DFT results

Task: estimate the DFT-r2SCAN result for amorphous Fe74Zr17C9 (remark: a learned potential made the glass).
Answer: vibrational entropy at 300 K 3.52 k_B per atom and vibrational zero-point energy 39.8 meV/atom